Pd6Ag2Ge [P-62m, hexagonal] by DFT (r2SCAN) => E_above_hull 64 meV/atom, E_coh 3.97 eV atom⁻¹, DOS at EF 0.33 per eV per atom, γ_bare 7.02 mJ/(mol K²), density ρ 11.03 g cm⁻³
Sc3O [P6_322, hexagonal] by DFT (r2SCAN) => E_above_hull 33 meV/atom, E_coh 5.31 eV atom⁻¹, DOS at EF 0.91 per eV per atom, γ_bare 8.56 mJ/(mol K²), density ρ 3.53 g cm⁻³
Ba3Au2Zn [Pnma, orthorhombic] by DFT (r2SCAN) => E_above_hull 16 meV/atom, E_coh 2.98 eV atom⁻¹, DOS at EF 0.67 per eV per atom, γ_bare 9.48 mJ/(mol K²), density ρ 6.95 g cm⁻³, formation energy with SOC -0.582 eV atom⁻¹
Ba2AuBi [P4/mmm, tetragonal] by r2SCAN+rVV10 => E_above_hull 117 meV/atom, E_coh 3.64 eV atom⁻¹, DOS at EF 0.32 per eV per atom, γ_bare 3.04 mJ/(mol K²), density ρ 7.94 g cm⁻³, formation energy with SOC -0.921 eV atom⁻¹
LaGdIn6 [P4/mmm] by DFT (r2SCAN) => E_above_hull 6 meV/atom, E_coh 3.35 eV atom⁻¹, DOS at EF 0.52 per eV per atom, γ_bare 9.76 mJ/(mol K²), density ρ 7.87 g cm⁻³
LaZrP2 [R-3m] by DFT (r2SCAN) => E_above_hull 32 meV/atom, E_coh 5.76 eV atom⁻¹, DOS at EF 0.40 per eV per atom, γ_bare 3.76 mJ/(mol K²), density ρ 5.39 g cm⁻³
Y2GeSb [Cmcm, orthorhombic] by r2SCAN+rVV10 => E_above_hull 70 meV/atom, E_coh 5.02 eV atom⁻¹, DOS at EF 0.33 per eV per atom, γ_bare 3.12 mJ/(mol K²), density ρ 5.91 g cm⁻³, formation energy with SOC -1.138 eV atom⁻¹
V3C2As [P6_3/mmc, hexagonal] by DFT (r2SCAN) => E_above_hull 62 meV/atom, E_coh 5.91 eV atom⁻¹, DOS at EF 0.65 per eV per atom, γ_bare 9.24 mJ/(mol K²), density ρ 6.44 g cm⁻³
Er6Zn23 [Fm-3m] by DFT (r2SCAN) => E_above_hull 15 meV/atom, DOS at EF 0.30 per eV per atom, γ_bare 20.3 mJ/(mol K²), density ρ 8.59 g cm⁻³
La4IrSi [P21/m] by DFT (r2SCAN) => E_above_hull 80 meV/atom, E_coh 5.18 eV atom⁻¹, DOS at EF 0.94 per eV per atom, γ_bare 13.32 mJ/(mol K²), density ρ 7.05 g cm⁻³, formation energy with SOC -0.586 eV atom⁻¹
Y2Cu [C2/m, monoclinic] by DFT (r2SCAN) => E_above_hull 21 meV/atom, E_coh 4.19 eV atom⁻¹, DOS at EF 0.81 per eV per atom, γ_bare 5.73 mJ/(mol K²), density ρ 5.21 g cm⁻³
NiCoS4 [P2_1/c, monoclinic] by DFT (r2SCAN) => E_above_hull 7 meV/atom, E_coh 3.97 eV atom⁻¹, DOS at EF 0.16 per eV per atom, γ_bare 2.28 mJ/(mol K²), density ρ 4.63 g cm⁻³
Co2Rh9Zn [P4/mmm, tetragonal] by DFT (r2SCAN) => E_above_hull 46 meV/atom, E_coh 5.03 eV atom⁻¹, DOS at EF 0.86 per eV per atom, γ_bare 24.5 mJ/(mol K²), density ρ 11.48 g cm⁻³
Zr2CoGe2 [C2/m, monoclinic] by DFT (r2SCAN) => E_above_hull 3 meV/atom, E_coh 5.53 eV atom⁻¹, DOS at EF 0.36 per eV per atom, γ_bare 4.25 mJ/(mol K²), density ρ 7.60 g cm⁻³
Ti2V2In [I4/mmm, tetragonal] by DFT (r2SCAN) => E_above_hull 17 meV/atom, E_coh 4.36 eV atom⁻¹, DOS at EF 0.87 per eV per atom, γ_bare 10.30 mJ/(mol K²), density ρ 6.19 g cm⁻³
Mg3Au4In7 [C2/m] by DFT (r2SCAN) => E_above_hull 127 meV/atom, E_coh 2.78 eV atom⁻¹, DOS at EF 0.34 per eV per atom, γ_bare 11.1 mJ/(mol K²), density ρ 8.88 g cm⁻³, formation energy with SOC -0.248 eV atom⁻¹